Simulation summary

| crystal | symmetry | system | theory | remark | formation energy [eV/atom] |
|---|---|---|---|---|---|
| hexagonal Nb₄AlC₂ | No. 194 | - | PBEsol | - | -0.57 |
| triclinic Sr₂Sb₂O₄BrCl | No. 2 | 2/2 SL | HSE06 | - | -2.11 |
| orthorhombic MnPd₄ | No. 65 | - | r2SCAN | - | -0.30 |
| NbNiTe2 | Pmna | - | r2SCAN+rVV10 | - | -0.49 |
| trigonal YMg₂Bi₂ | No. 164 | - | r2SCAN+rVV10 | - | -0.51 |
| Pr4V5Si4O22 | P-1 | - | r2SCAN+U | - | -3.16 |
| hexagonal BaMnO₃ | No. 186 | - | PBE+U | - | -2.40 |
| trigonal Hf₄VS₆Se₄ | No. 156 | - | optB88-vdW | doubtful: it includes the strain energy of another functional's geometry | -1.46 |